crystal, symmetry, functional, computed energy band gap [eV]
PbGeO4, Cmmm, LDA (VWN), 0.00